Simulation summary

| crystal | symmetry | theory | total magnetic moment per formula unit [μB] |
|---|---|---|---|
| P4O7S | P1 | r2SCAN+rVV10 | 0.00 |
| Cd2Sn2AsP3 | C2 | DFT-r2SCAN | 0.00 |